First-principles data

In4Se5S [No. 12] by r2SCAN+rVV10 -> formation energy from the elements -0.62 eV per atom
D019 SnTi3 by DFT-LDA (remark: doubtful: it includes the strain energy of another functional's geometry) -> formation energy from the elements -0.34 eV per atom
Co3RhIr12 [P4/mmm] by r2SCAN meta-GGA -> formation energy from the elements 0.03 eV per atom
MgLi6Cl8 [No. 111] by r2SCAN meta-GGA -> formation energy from the elements -2.06 eV per atom
Sn4Ca4SrBa3 [No. 6] by WC (remark: doubtful: it includes the strain energy of another functional's geometry) -> formation energy from the elements -0.72 eV per atom
ZnAu4Y5 [No. 123] by r2SCAN meta-GGA -> formation energy from the elements -0.81 eV per atom
CdPbS2 [No. 166] by r2SCAN meta-GGA -> formation energy from the elements -0.68 eV per atom
PbNbNO2 [I4cm] by r2SCAN meta-GGA -> formation energy from the elements -1.68 eV per atom